1. MoPd (Pmma, #51): rVV10 cell volume V 62.63 Å³, number of atoms in the cell 4, volume per atom 15.66 Å³
2. FePtPdNi (Pmmm, #47): DFT-PBEsol cell volume V 52.19 Å³, number of formula units Z 1, volume per atom 13.05 Å³
3. WB4 (P63/mmc, #194): rev-vdW-DF2 volume of the conventional unit cell (10 atoms) 82.80 Å³
4. Mg3HgO4 (Pmm2, #25): DFT (r2SCAN) conventional cell volume (8 atoms) 101.1 Å³